formula & symmetry & functional & result \\
\hline
AlGa$_2$In$_3$S$_3$Se$_3$ & Cm & PET-OMat-S+D3(BJ) (machine-learned potential) & unit cell volume (Z = 4) 1210 Å³; volume per atom 25.20 Å³ \\
Ag$_3$Au$_2$ & R$\bar{3}$m & SevenNet-l3i5 (machine-learned potential) & cell volume V (hexagonal axes) 270.4 Å³; number of atoms in the cell 15; volume per atom 18.02 Å³ \\
BeMoO4 & I-4 & PBEsol & volume of the conventional unit cell 236.4 Å³; number of formula units Z 2; volume per atom 19.70 Å³ \\
AuCuGa$_2$Te$_4$ & I$\bar{4}$2m & r2SCAN+SOC & cell volume (Z = 2) 458.6 Å³; volume per atom 28.66 Å³ \\
Mg3Ir2H7 & C2/m & PBEsol & cell volume (Z = 2) 211.9 Å³ \\
CGa$_2$Ti$_6$ & P$\bar{6}$2m & LDA & unit-cell volume 126.0 Å³; number of atoms in the cell 9 \\
CoNi$_{12}$PdPt$_2$ & Fmm2 & EAM (force field) & volume of the unit cell (Z = 4) 731.7 Å³ \\
CdHg$_3$Te$_4$ & I$\bar{4}$2m & r2SCAN & unit-cell volume 567.1 Å³; number of formula units Z 2; volume per atom 35.45 Å³ \\
Hg$_2$STe & P$\bar{4}$m2 & PBE & unit cell volume 127.1 Å³; number of formula units Z 1 \\
CdHgS$_2$ & Pmm2 & PBE & unit cell volume (12 atoms) 318.6 Å³ \\
F$_6$Na$_2$NiPb & C2/m & r2SCAN+U & unit-cell volume 286.4 Å³; number of formula units Z 2; volume per atom 14.32 Å³ \\
MoPt$_4$W & C2/m & PET-OMAD-S (machine-learned potential) & unit cell volume 178.9 Å³; number of formula units Z 2; volume per atom 14.91 Å³ \\
Au$_5$BaZn & I$\bar{4}$m2 & PET-OMat-S (machine-learned potential) & cell volume 295.8 Å³; number of atoms in the cell 14 \\
Mo3P & C2/m & r2SCAN & cell volume V 467.5 Å³; number of atoms in the cell 32 \\
Au2CoSnS4 & I-42m & HSE06 & unit-cell volume (Z = 2) 341.2 Å³ \\
Sr2LaRh & R3m & PET-OMAD-S (machine-learned potential) & unit cell volume (hexagonal axes, Z = 3) 468.3 Å³ \\
scheelite-type LuVO4 & I41/a & r2SCAN & unit cell volume 273.3 Å³; number of formula units Z 4 \\
perovskite potassium zinc fluoride & - & revTPSS & unit cell volume (5 atoms) 68.15 Å³ \\
GaIn & R$\bar{3}$m & PBE & cell volume (hexagonal axes, 6 atoms) 140.4 Å³ \\
Cu5AgSe & P4/mmm & r2SCAN & volume of the conventional unit cell (Z = 1) 99.75 Å³; volume per atom 14.25 Å³ \\
Ag$_2$Y & I4/mmm & vdW-DF3-opt2 & cell volume 125.9 Å³; number of formula units Z 2 \\
Bi$_3$S$_3$Sb & P2$_1$/m & r2SCAN & unit cell volume (Z = 2) 441.7 Å³ \\
S$_3$Si$_2$ & R$\bar{3}$ & r2SCAN+rVV10 & cell volume (hexagonal axes, 30 atoms) 610.3 Å³; volume per atom 20.34 Å³ \\
LiS$_4$Sc$_3$ & Cmmm & r2SCAN & conventional cell volume (Z = 2) 281.8 Å³; volume per atom 17.61 Å³ \\
RbAgSe & P63/mmc & GAM & volume of the unit cell 197.1 Å³; number of formula units Z 2 \\
Co$_{14}$FePt & Amm2 & PBEsol & volume of the unit cell 345.4 Å³; number of formula units Z 2 \\
C$_4$Si$_3$Sn & P$\bar{4}$3m & PET-OMAD-S (machine-learned potential) & cell volume V 92.57 Å³; number of atoms in the cell 8 \\
O$_4$TiV & Cmmm & PET-OMat-S (machine-learned potential) & volume of the unit cell 126.1 Å³; number of atoms in the cell 12 \\
BKN$_2$Na$_2$ & I4/mmm & r2SCAN+rVV10 & cell volume V 179.3 Å³; number of formula units Z 2 \\
BBeLiN$_2$ & I$\bar{4}$m2 & r2SCAN+rVV10 & unit-cell volume 93.60 Å³; number of formula units Z 2 \\
Na2Li2SSe & R3m & PBEsol & volume of the conventional unit cell (hexagonal axes) 373.1 Å³; number of formula units Z 3; volume per atom 20.73 Å³ \\
Al$_2$Se$_4$Sr & P4/nbm & r2SCAN & unit cell volume (14 atoms) 378.2 Å³ \\